Ba₃As₂Bi [P6̄2m] / r²SCAN+D3(BJ) / volume of the conventional unit cell: 466.5 Å³ / number of formula units Z: 2
Sc2Co3In9 [Cmcm] / DFT-r2SCAN / cell volume V: 1088 Å³ / number of atoms in the cell: 56